DFT results

* Cs2RbTaS8 (space group I-42m): LDA unit cell volume (Z = 2) 636.4 Å³, volume per atom 26.52 Å³
* CsKI2O6 (space group Pm): SevenNet-0 (machine-learned potential) cell volume V 203.5 Å³, number of formula units Z 1, volume per atom 20.35 Å³